Simulation summary

When Rb₈Sr₆Lu₆SnTe₇O₄₂ [#148] is calculated with r²SCAN, the density is 6.77 g/cm³, the energy above competing phases is -15 meV/atom and the cohesive energy is 4.96 eV/atom.

We ran r2SCAN+U+rVV10 on CuMn₅Cl₁₂ [#12] and found that its electron mass within layers is 8.1 m_e, its electron density of states mass is 9.8 m_e, its effective density of conduction states at 300 K is 7.8e+20 per cm³, its distance to the next conduction band of its spin is 3.70 eV, its distance to the conduction bottom of the other spin is 3.08 eV and its hole mass is 6.5 m_e.

When BaPd2InGe [P4/nmm] is calculated with r²SCAN, the absorption of a small sphere in water (400 to 700 nm) is 31 μm²/μm³ and the absorption of a small sphere in water (700 to 1350 nm) is 5.6 μm²/μm³.

We ran r²SCAN on LaCu₂GaSn [#129] and found that its interband ε2 (3 eV) is 11 and its interband ε2 (5 eV) is 8.4.

We ran r²SCAN on Li₂CdGeTe₄ [#121] and found that its volume is 31.2 Å³ per atom.

We ran HSE on Cs₂TeSe₃ [#14] and found that its computed band gap is 2.45 eV.

We ran r2SCAN+rVV10 on the P2/c NiWO₄(010)/P4₁2₁2 TeO₂(101) interface and found that its work of separation is 0.69 J/m², its shortest distance across is 2.12 Å and its interface dipole is 0.57 eV.

We ran r²SCAN on Ba₂ZnH₆ [#225] and found that its distance to the next valence band is 1.78 eV.

When Na₂CuPd₂O₆ [#12] is calculated with r2SCAN+U, the volume is 11.7 Å³ per atom.

We ran r2SCAN shifted to the HSE06 gap on KNaCuF₆ [#149] and found that its refractive index at long wavelengths is 1.61, its electronic permittivity is 2.58, its refractive index at 589 nm is 1.89, its birefringence at long wavelengths is 0.034, its birefringence at 589 nm is 0.070 and its onset of direct absorption at 1 per μm is 2.10 eV.

When HfZrPd2 [Amm2] is calculated with r²SCAN, the volume is 18.7 Å³ per atom.

When Ni₃Cu₃Zn₂ [#47] is calculated with r²SCAN, the mean Bader basin volume (Ni) is 11.6 Å³, the mean Bader basin volume (Cu) is 11.4 Å³ and the mean Bader basin volume (Zn) is 10.9 Å³.

When Au₃GaSn [#12] is calculated with r²SCAN, the resistivity times mean free path along worst axis is 16.5 ×10⁻¹⁶ Ω m².

When CrPSe₃ [#62] is calculated with r2SCAN+rVV10, the mean Bader basin volume (Cr) is 10.5 Å³, the mean Bader basin volume (P) is 20.1 Å³ and the mean Bader basin volume (Se) is 27.0 Å³.

We ran HSE on CaLaLiIn [#215] and found that its density of states within about 0.4 eV of the Fermi level is 0.607 states/eV per atom.

When Cu3Te2 [P4mm] is calculated with r²SCAN, the absorption of a small sphere in water (400 to 700 nm) is 9.4 μm²/μm³ and the absorption of a small sphere in water (700 to 1350 nm) is 15 μm²/μm³.

We ran ensemble Monte Carlo (on r2SCAN's valleys corrected by HSE06) on Be₂SiSe₄ [#121] (bands: hse06, direction: fastest, kelvin: 300, field: 100, length: 50) and found that its maximum drift velocity of electrons is 1.05 10⁷ cm/s, its field at which electrons reach 90% of their maximum velocity is 140 kV/cm, its fall of the electrons' velocity between the field of its maximum and twice that field is 16 %, its drift velocity of electrons at 100 kV/cm is 0.83 10⁷ cm/s, its mean energy of electrons at 100 kV/cm is 0.069 eV and its mean velocity of electrons over their first 50 nm at 100 kV/cm is 0.79 10⁷ cm/s.

When the interface between C₄₉-TiSi₂ and GaP(110) is calculated with r²SCAN, the interface energy is 0.89 J/m².

When Ba4Sn3O10 [I4/mmm] is calculated with r²SCAN, the computed least direct gap with spin-orbit coupling is 2.46 eV.

We ran r2SCAN+rVV10 on a neutral missing cadmium atom (VCd) in Mg₃CdTe₄ [#121] and found that its change of the net moment by a vacancy is 2 μB.

When Ga₅As₃S₃ [#25] is calculated with r²SCAN, the elastic constant (C44) is 29.1 GPa, the elastic constant (C55) is 43.0 GPa and the elastic constant (C66) is 15.2 GPa.

We ran v2-sregTM on TiZrCN [#160] (-1.6% axial strain in the [11̄00] direction) and found that its density of states within about 0.2 eV of the Fermi level is 0.303 states/eV per atom and its mean Fermi velocity is 6.586 10⁵ m/s.

We ran r2SCAN + spin-orbit coupling on electron carriers in strontium cyanate [#161] and found that its Seebeck coefficient at 300 K (doping 1e+18 per cm³) is -718 μV/K, its Seebeck coefficient at 300 K (doping 1e+19 per cm³) is -519 μV/K, its Seebeck coefficient at 300 K (doping 1e+20 per cm³) is -321 μV/K and its Seebeck coefficient at 300 K (doping 1e+21 per cm³) is -124 μV/K.

When Sr₂Pd₄In₃ [#64] is calculated with r²SCAN, the bulk modulus is 79 GPa.